DFT results

Task: estimate the r2SCAN meta-GGA result for a dilute Hf impurity in hexagonal BaIr2Al9 (P6/mmm) (remark: it replaces Al; with a chemical potential of -0.39 eV for the replaced atom).
Answer: solution energy relative to the elemental solute 0.89 eV

Task: estimate the r2SCAN meta-GGA result for a dilute Cu impurity in tetragonal Fe4Pt (I4/m) (remark: it replaces Pt; with a chemical potential of -0.64 eV for the replaced atom).
Answer: solution energy relative to the elemental solute 0.48 eV